DFT results

compound & symmetry & system & theory & remark & result \\
\hline
cubic TaRh2Zn & Fm-3m & - & HSEsol+SOC & - & volume 14.2 Å^3/atom \\
orthorhombic PtAsS & Pca21 & - & r²SCAN & - & partial DOS of Pt 5d states at EF per eV and Pt atom 0.53; partial DOS of As 4s states at EF per eV and As atom 0.11; partial DOS of As 4p states at EF per eV and As atom 0.24; partial DOS of S 3p states at EF per eV and S atom 0.33 \\
monoclinic Hf2Ti4C3S3 & C2/c & - & r²SCAN & - & ΔHf -1.43 eV/atom \\
Si0.625Ge0.375/Si on Ge(110) & - & - & HSE06+SOC & - & conduction band step from Si0.625Ge0.375 to Si -0.221 eV; valence band step from Si to Si0.625Ge0.375 0.198 eV; calculated energy gap of Si0.625Ge0.375 0.867 eV; calculated energy gap of Si 0.845 eV \\
CuMgRhO4 & Imma & - & r²SCAN+U & - & calculated electronic band gap 0.00 eV \\
Pt2ZnGa3 & Pmc21 & - & r²SCAN & - & bulk modulus K 138 GPa \\
monoclinic PdSe2O5 & C2/c & T = 300 K & r²SCAN+rVV10 & - & lattice thermal conductivity 3.7 W/(m·K); lattice thermal conductivity without isotope scattering 3.7 W/(m·K); phonon thermal conductivity for a grain size of 100 nm 2.7 W/(m·K); phonon thermal diffusivity 1.7 mm²/s; constant-volume volumetric heat capacity ρc_v 2.18 MJ/(m³ K); anharmonic phonon line width in % of frequency (heat-capacity-weighted average) 1.9 \\
monoclinic Na2ZrS3 & C2/m & - & r²SCAN & - & a-axis hole effective mass 0.67 mₑ; hole eff. mass (b direction) 0.83 mₑ; hole effective mass perpendicular to the ab plane 4.7 mₑ \\
tetragonal Rh4Ni5 & I4/mmm & - & rMS-RPBEl & doubtful: it includes the strain energy of another functional's geometry & ΔHf 0.04 eV/atom \\
monoclinic ErMoO4Cl & C2/m & F_O center, on the 8j site with fractional coordinates 0.2, 0.31, 0.15 & r²SCAN with HSE06 band edges & - & unpaired-electron count n_unp at a net charge of +1 0.00; unpaired-electron count n_unp at a net charge of 0 1 \\
Ti3SnO7 & P21/m & - & r²SCAN+SOC & - & ratio of electrical conductivity to relaxation time at 900 K without doping 0.00042 ×10¹⁸ per Ω m s \\
Tl2ZrCl4IBr & Cm & - & r²SCAN & - & volume 32.2 Å^3/atom \\
TaTiOx glass (Ta:Ti = 71:29) & - & - & r²SCAN+rVV10 & a learned potential made the glass & harmonic heat capacity at 100 K 0.143 kJ/(kg K); harmonic heat capacity at 150 K 0.213 kJ/(kg K); harmonic heat capacity at 200 K 0.268 kJ/(kg K); harmonic heat capacity at 250 K 0.310 kJ/(kg K); harmonic heat capacity at 300 K 0.341 kJ/(kg K); harmonic heat capacity at 400 K 0.383 kJ/(kg K) \\
monoclinic La4IrPSe2 & P2/m & - & r²SCAN+rVV10 & - & ε2^inter(3 eV) 10; ε2^inter(5 eV) 8.3 \\
trigonal Sc9C2Bi3 & P-3m1 & - & r²SCAN & - & partial DOS of Sc 3d states at EF per eV and Sc atom 0.98; partial DOS of C 2p states at EF per eV and C atom 0.065; partial DOS of Bi 6s states at EF per eV and Bi atom 0.012; partial DOS of Bi 6p states at EF per eV and Bi atom 0.073 \\
rhombohedral Ba3Fe(BO3)3 & R-3 & - & HSE06 & - & calculated minimum direct band gap 3.72 eV \\
C2/c Pd5B2(100) on I-42d AgInSe2(101) & - & - & r²SCAN+rVV10 & this method failed a lab check: work of separation & work of separation (WoS) 1.63 J m⁻² \\
hexagonal LiSrP & P-6m2 & - & HSE06 & - & calculated minimum direct energy gap 1.794 eV \\
monoclinic La8Co2Ru & C2/m & - & r²SCAN & - & La 5d orbital occupancy per atom 2.2; mean energy of the filled lanthanum 5d states measured from the Fermi level -1.42 eV; La 4f orbital occupancy per atom 0.2; mean energy of the filled lanthanum 4f states measured from the Fermi level -1.33 eV; Co 3d orbital occupancy per atom 7.9; mean energy of the filled cobalt 3d states measured from the Fermi level -1.72 eV \\
cubic MnFe2Si & Fm-3m & under uniaxial strain of -1.5% in the [001] direction & HSE06 & doubtful & minimum optical phonon frequency ω_min at the Γ point (imaginary modes negative) 149.8 cm-1 \\
tetragonal ScNb4Mn5 & P4/mmm & - & r²SCAN & - & Vzz at the Sc nucleus -1.37 ×10²¹ V/m²; electric field gradient asymmetry η at the scandium nucleus 0.00; magnitude of e²qQ/h at the Sc site 7.30 MHz; maximum scandium nuclear quadrupole resonance (NQR) frequency 1.56 MHz \\
orthorhombic V5Si & Cmmm & - & r²SCAN & - & reflectance trough wavelength 580 nm; reflectance R(λ_dip) 51 % \\
tetragonal SrZnSbF & P4/nmm & - & r²SCAN+SOC & The undoped crystal's own electrons and holes change the coefficient by 10 μV/K or more up to 10¹⁹ per cm³ at 300 K, up to 10²⁰ at 600 K and up to 10²⁰ at 900 K, and the second set's often at heavier doping and lower temperature too. Those values, of which some even have their sign reversed, hang on the gap, and on giving electrons and holes the same relaxation time. r2SCAN usually makes a gap too narrow. HSE06 gives these bands a gap of 0.35 eV & Seebeck coefficient S of the undoped material at 300 K -45 μV K⁻¹; Seebeck coefficient S of the undoped material at 600 K -33 μV K⁻¹; Seebeck coefficient S of the undoped material at 900 K -17 μV K⁻¹ \\
thiospinel ZnCo2S4 & - & - & r²SCAN & - & Zn 3d orbital occupancy per atom 10; occupied Zn 3d band center relative to the valence band maximum -6.91 eV; Co 3d orbital occupancy per atom 7.6; occupied Co 3d band center relative to the valence band maximum -1.67 eV; S 3p orbital occupancy per atom 4.7; occupied S 3p band center relative to the valence band maximum -3.59 eV \\
cubic LiBr(100)/cubic Cu3NbSe4(100) interface & - & - & r²SCAN+rVV10 with HSE06 band edges & - & valence band step from Cu3NbSe4 to LiBr -1.66 eV; conduction band step from Cu3NbSe4 to LiBr 2.33 eV \\
W3VS7Se & Pm & neutral S vacancy (site 3 of 7), 24-atom cell, from the pure elements & r²SCAN+D3(BJ) & - & defect formation enthalpy ΔHf 3.35 eV \\
monoclinic Ba2Fe2Si2C & C2/m & - & r²SCAN & - & average iron spin moment with its induced spin polarisation included 1.54 Bohr magnetons \\
orthorhombic UPu2N4 & Pbam & - & HSE06 & - & calculated minimum direct band gap 1.17 eV \\
orthorhombic Ti2GeSi3 & Pmmn & Ge 3d core electrons, reference: germanium, in space group 227 & r²SCAN & - & core-level binding energy referenced to the Fermi level 29.07 eV; BE shift -0.29 eV; initial-state term of the binding energy shift ΔEB -0.04 eV; final-state screening contribution to the chemical shift -0.24 eV \\
monoclinic InGa3N4 & Cm & Sn_In center, equilibrated with the crystal's decomposition phases & r²SCAN with HSE06 band edges & further charges may be stable & charge-state +1 formation energy (EF at the VB maximum) -1.55 eV; charge-state 0 formation energy (EF at the VB maximum) 0.61 eV \\
triclinic C22H19CuN3O5S & P1 & - & r²SCAN+rVV10 & - & ΔHf -0.19 eV/atom \\
triclinic NaHfCl14 & P1 & - & r²SCAN+rVV10 & - & effective density of states for holes at T = 300 K 7.7e+20 cm⁻³; valence-band separation Ev1 − Ev2 within the VBM spin channel 0.01 eV; energy separation between the spin-up and spin-down valence-band maxima 0.02 eV \\